First-principles data

With r2SCAN, we obtain for ZrHf$_{2}$Ca$_{3}$As$_{6}$ (C2/m, #12) a 450 nm reflectance of 28 %, a 550 nm reflectance of 44 %, a 633 nm reflectance of 47 % and a 650 nm reflectance of 46 %.
Calculations on Fe3CoAl4 (P4/mmm) with r2SCAN yield a 450 nm reflectance of 46 %, a 550 nm reflectance of 51 %, a 633 nm reflectance of 54 % and a 650 nm reflectance of 54 %.
Calculations on GaCrMoC (P6$_{3}$mc, #186) with r2SCAN yield a 450 nm reflectance of 47 %, a 550 nm reflectance of 49 %, a 633 nm reflectance of 51 % and a 650 nm reflectance of 52 %.
With r2SCAN, we obtain for Ga$_{2}$AuCu$_{4}$ (Immm, #71) a 450 nm reflectance of 65 %, a 550 nm reflectance of 67 %, a 633 nm reflectance of 71 % and a 650 nm reflectance of 73 %.
Calculations on Ca3Au8Al3 (C2/m) with r2SCAN yield a 450 nm reflectance of 62 %, a 550 nm reflectance of 67 %, a 633 nm reflectance of 70 % and a 650 nm reflectance of 70 %.
Calculations on CrMnRuSb (F-43m) with r2SCAN yield a 450 nm reflectance of 47 %, a 550 nm reflectance of 49 %, a 633 nm reflectance of 47 % and a 650 nm reflectance of 47 %.
With r2SCAN+rVV10, we obtain for Cu$_{2}$AsTe$_{4}$ (P$\bar{4}$2m, #111) a 450 nm reflectance of 32 %, a 550 nm reflectance of 38 %, a 633 nm reflectance of 40 % and a 650 nm reflectance of 40 %.
Calculations on AuBa$_{3}$O (C2/m, #12) with r2SCAN+rVV10 yield a 450 nm reflectance of 27 %, a 550 nm reflectance of 44 %, a 633 nm reflectance of 44 % and a 650 nm reflectance of 45 %.
With r2SCAN, we obtain for Ni$_{6}$Mg$_{3}$Si$_{5}$ (Pmmn, #59) a 450 nm reflectance of 47 %, a 550 nm reflectance of 49 %, a 633 nm reflectance of 51 % and a 650 nm reflectance of 53 %.
Calculations on SnMgCa (Pnma, #62) with r2SCAN yield a 450 nm reflectance of 57 %, a 550 nm reflectance of 59 %, a 633 nm reflectance of 54 % and a 650 nm reflectance of 54 %.
Calculations on SrCuSi2 (Pnma) with r2SCAN yield a 450 nm reflectance of 41 %, a 550 nm reflectance of 42 %, a 633 nm reflectance of 43 % and a 650 nm reflectance of 43 %.
Calculations on SnInIr$_{2}$Sr (P4/nmm, #129) with r2SCAN yield a 450 nm reflectance of 50 %, a 550 nm reflectance of 54 %, a 633 nm reflectance of 58 % and a 650 nm reflectance of 59 %.
Calculations on Al$_{5}$WTi$_{6}$ (Cmmm, #65) with r2SCAN yield a 450 nm reflectance of 53 %, a 550 nm reflectance of 55 %, a 633 nm reflectance of 56 % and a 650 nm reflectance of 56 %.
Calculations on IrCoSi (P4/nmm, #129) with r2SCAN yield a 450 nm reflectance of 50 %, a 550 nm reflectance of 53 %, a 633 nm reflectance of 56 % and a 650 nm reflectance of 56 %.
With r2SCAN, we obtain for Sc$_{3}$Fe$_{2}$B$_{2}$N$_{3}$ (I4/mmm, #139) a 450 nm reflectance of 42 %, a 550 nm reflectance of 43 %, a 633 nm reflectance of 38 % and a 650 nm reflectance of 37 %.
Calculations on Ba4Cu3ScO9 (Pm-3n) with r2SCAN yield a 450 nm reflectance of 11 %, a 550 nm reflectance of 8 %, a 633 nm reflectance of 8 % and a 650 nm reflectance of 8 %.
Calculations on Mn7ZnN2 (P4/mmm) with r2SCAN yield a 450 nm reflectance of 47 %, a 550 nm reflectance of 49 %, a 633 nm reflectance of 50 % and a 650 nm reflectance of 51 %.
Calculations on La2Ag4Ga3Sn (P-4m2) with r2SCAN yield a 450 nm reflectance of 47 %, a 550 nm reflectance of 55 %, a 633 nm reflectance of 59 % and a 650 nm reflectance of 60 %.
With r2SCAN, we obtain for In$_{2}$Ir$_{2}$Mg$_{3}$ (R$\bar{3}$m, #166) a 450 nm reflectance of 48 %, a 550 nm reflectance of 56 %, a 633 nm reflectance of 58 % and a 650 nm reflectance of 58 %.
Calculations on Hf$_{5}$GaS$_{8}$ (C2/m, #12) with r2SCAN yield a 450 nm reflectance of 24 %, a 550 nm reflectance of 22 %, a 633 nm reflectance of 27 % and a 650 nm reflectance of 29 %.
Calculations on Mg3PtAu (Fmmm) with r2SCAN yield a 450 nm reflectance of 67 %, a 550 nm reflectance of 69 %, a 633 nm reflectance of 71 % and a 650 nm reflectance of 71 %.
Calculations on C$_{20}$H$_{8}$NiS$_{12}$ (P$\bar{1}$, #2) with r2SCAN+rVV10 yield a 450 nm reflectance of 17 %, a 550 nm reflectance of 17 %, a 633 nm reflectance of 15 % and a 650 nm reflectance of 14 %.
Calculations on Sn$_{3}$ZnRh$_{4}$Ca$_{2}$ (P$\bar{4}$m2, #115) with r2SCAN yield a 450 nm reflectance of 52 %, a 550 nm reflectance of 58 %, a 633 nm reflectance of 60 % and a 650 nm reflectance of 61 %.
With r2SCAN, we obtain for SrLaAgSi3 (Fmmm) a 450 nm reflectance of 43 %, a 550 nm reflectance of 45 %, a 633 nm reflectance of 41 % and a 650 nm reflectance of 40 %.